r²SCAN run on TlSe-type KInS2 (I4/mcm), at 300 K finished: lattice contribution to the thermal conductivity along a within one grain of size 100 nm = 1.1 W m-1 K-1, lattice contribution to the thermal conductivity along b within one grain of size 100 nm = 1.1 W m-1 K-1, lattice thermal conductivity κ_L of an individual 100 nm crystallite along the c axis = 3.9 W m-1 K-1
r²SCAN run on Au2InGaO6 (C2/c) finished: enthalpy of formation = -1.01 eV/atom
r2SCAN+D3(BJ) run on Hf2TiTe6 (P-3m1) finished: electronic density of states near the Fermi level (within about 0.2 eV) = 0.294 states/eV per atom
r2SCAN shifted to the HSE06 gap with spin–orbit coupling run on Rb3IrF6 (C2/m) finished: direct absorption onset at α = 1 μm⁻¹ = 7.65 eV, calculated absorption threshold measured from the band-gap energy = 3.33 eV, direct absorption onset at α = 10 μm⁻¹ = 8.91 eV, absorption coefficient at 589 nm from direct transitions = 0.00 per μm, photovoltaic efficiency limit of a 0.5 μm film from direct optical transitions = 0.0 %
r²SCAN run on cubic BaSnO3(210) slab, outermost layer half a plane of BaO, subsurface SnO2, from the bulk band edges finished: surface ionization potential (IP) = 5.18 eV [observed: BaSnO3 (Pm-3m): surface ionisation energy 7.01 eV]
r²SCAN run on Ba2 Ca1 Cu2 Hg1 O6 (P4/mmm) finished: barium phonon band centre = 108 cm⁻¹, calcium phonon band centre = 216 cm⁻¹, copper phonon band centre = 223 cm⁻¹, mercury phonon band centre = 84 cm⁻¹, oxygen phonon band centre = 352 cm⁻¹
r²SCAN run on Co1 Si2 Tb1 (Cmcm) finished: volume-specific absorption cross-section σ_abs/V of a small sphere in H₂O (400–700 nm) = 16 μm²/μm³, volume-specific absorption cross-section σ_abs/V of a small sphere in H₂O (700–1350 nm) = 8.0 μm²/μm³
r2SCAN+rVV10 run on Ag1 Cu2 Se4 Ta1 (P-42m) finished: main component V_zz of the EFG tensor at Ag = -5.05 ×10²¹ V/m², (V_xx − V_yy)/V_zz at the Ag site = 0.00, main component V_zz of the EFG tensor at Cu = -1.43 ×10²¹ V/m², (V_xx − V_yy)/V_zz at the Cu site = 0.26, absolute value of eQV_zz/h at the copper nucleus = 7.62 MHz, highest nuclear quadrupole resonance frequency of copper = 3.85 MHz
HSE run on Na2BaPu2O7 (I4/mmm) finished: calculated smallest direct gap = 2.73 eV
r2SCAN+rVV10 run on Ag1 I6 La1 Li2 (R3) finished: electron occupation of the 4d subshell per silver atom = 10, centre of gravity of the occupied Ag 4d states with respect to the top of the valence band = -2.44 eV, electron occupation of the 5d subshell per lanthanum atom = 1.7, electron occupation of the 4f subshell per lanthanum atom = 0.2, centre of gravity of the occupied La 4f states with respect to the top of the valence band = -1.07 eV, electron occupation of the 5p subshell per iodine atom = 5.4
GGA-PBEsol run on ordered Mg0.5Hg0.25Zn0.25Te (Pmm2), +0.8% (100) biaxial strain finished: strain-induced change in total energy = 0.880 meV/atom, mean biaxial stress (tension positive) = 0.547 GPa
r2SCAN with spin–orbit coupling run on Ag1 Cu1 Ge1 Se3 (Cc) (remark: The undoped crystal's own electrons and holes change the coefficient by 10 μV/K or more up to 10¹⁹ per cm³ at 300 K, up to 10²⁰ at 600 K and up to 10²⁰ at 900 K, and the second set's often at heavier doping and lower temperature too. Those values, of which some even have their sign reversed, hang on the gap, and on giving electrons and holes the same relaxation time. r2SCAN usually makes a gap too narrow. HSE06 gives these bands a gap of 0.41 eV) finished: intrinsic electrical conductivity divided by the relaxation time at 300 K = 0.42 ×10¹⁸ per Ω m s, intrinsic electrical conductivity divided by the relaxation time at 600 K = 1.7 ×10¹⁸ per Ω m s, intrinsic electrical conductivity divided by the relaxation time at 900 K = 3.7 ×10¹⁸ per Ω m s
r²SCAN run on Ca1 Pd1 Sn1 (Pnma) finished: incompressibility = 73 GPa
r2SCAN+U run on Al2 Bi1 La1 Mo2 O12 (Pc) finished: crystal density = 6.15 g/cm3
r²SCAN run on Bi4 Nb1 Ti4 (I4/m) finished: magnetisation μ_0M = 0.10 T, spin polarization at the Fermi level = 26 %
DD-RSH-CAM run on Ag2 S2 Se2 Si1 Zn1 (C2) finished: calculated E_g^dir = 2.366 eV